| Crystal | Space group | Theory | Result |
|---|---|---|---|
| GeSc<sub>2</sub>Se | #59 | r²SCAN | C44 42.5 GPa; C55 69.9 GPa; C66 41.1 GPa |
| BaO<sub>9</sub>V<sub>4</sub> | #13 | r²SCAN+U | C46 -25.2 GPa |
| CaLa<sub>2</sub>O<sub>6</sub>Sn | #146 | r²SCAN | C11 238 GPa; C12 116 GPa; C13 71.5 GPa; C33 92.5 GPa; C44 60.3 GPa; C14 -3.7 GPa |
| MnInZrSe3 | Cmcm, No. 63 | r²SCAN | C44 7.6 GPa; C55 22.3 GPa; C66 20.3 GPa |
| Bi<sub>2</sub>FeLa<sub>6</sub> | #225 | r²SCAN+rVV10 | C11 55.3 GPa; C12 35.6 GPa; C44 20.3 GPa |
| AsH<sub>2</sub>LiO<sub>4</sub> | #33 | r²SCAN | C11 43.6 GPa; C12 26.1 GPa; C13 28.3 GPa; C22 59.6 GPa; C23 26.0 GPa; C33 61.4 GPa |
| AuNiO<sub>2</sub> | #166 | r²SCAN+U | C11 200 GPa; C12 123 GPa; C13 121 GPa; C33 510 GPa; C44 35.5 GPa; C14 4.5 GPa |
| C2H8ClN5O | P-1 | r²SCAN+rVV10 | C45 0.9 GPa; C46 0.3 GPa; C56 1.4 GPa |
| AgLa<sub>3</sub>O | #63 | r²SCAN+rVV10 | C11 90.3 GPa; C12 42.5 GPa; C13 50.4 GPa; C22 81.4 GPa; C23 43.4 GPa; C33 95.5 GPa |
| N<sub>12</sub>P<sub>6</sub>TeZn<sub>4</sub> | #217 | r²SCAN | C11 254 GPa; C12 124 GPa; C44 101 GPa |
| P<sub>2</sub>Ti | #62 | r²SCAN | C11 249 GPa; C12 60.0 GPa; C13 74.4 GPa; C22 269 GPa; C23 67.8 GPa; C33 316 GPa |
| Ba2MgAg4Ge3 | P-4m2 | r²SCAN | C11 100 GPa; C12 21.7 GPa; C13 46.6 GPa; C33 78.6 GPa; C44 29.4 GPa; C66 18.1 GPa |